First-principles data

At the DFT (r2SCAN) level, Cu2ThSi2 (I4/mmm, no. 139) shows a computed band gap with SOC of 0.00 eV.

At the r2SCAN+rVV10 and r2SCAN level, In2Zn2S5 (R3m, no. 160) shows an elastic stiffness constant C11 of 109 GPa, an elastic stiffness constant C12 of 49.0 GPa, an elastic stiffness constant C13 of 39.9 GPa, an elastic stiffness constant C33 of 94.9 GPa, an elastic stiffness constant C44 of 17.2 GPa and an elastic stiffness constant C14 of 0.3 GPa.

At the DFT (r2SCAN) level, SrB4O6F2 (P-1) shows a shear modulus G of 24 GPa and a Young's modulus of 56 GPa.

According to DFT (r2SCAN), MgRhCuIn (Pmmm) has an average QTAIM atomic volume of Mg of 5.5 Å^3, an average QTAIM atomic volume of Rh of 22.5 Å^3, an average QTAIM atomic volume of Cu of 17.0 Å^3 and an average QTAIM atomic volume of In of 17.7 Å^3.

At the r2SCAN+rVV10 level, Cd2K2Te2Se (C2/m, no. 12) shows an energy separation between the two highest valence bands of 0.00 eV.

At the r2SCAN+rVV10 level, Ti3SnSe6Te2 (P3m1, no. 156) (pressure: 4.5 GPa) shows a V/N of 22 Å3/atom.

At the DFT (r2SCAN) level, MnRhSi (Ima2) shows a V/N of 14 Å3/atom.

According to DD-RSH-CAM, silicon replacing nitrogen in rocksalt scandium nitride (Fm-3m, no. 225) has a (+2/+1) double donor level above the valence band of 0.52 eV, a (+2/+1) double donor level below the conduction band of 0.43 eV, a (+1/0) donor level above the valence band of 0.71 eV and a (+1/0) donor level below the conduction band of 0.24 eV.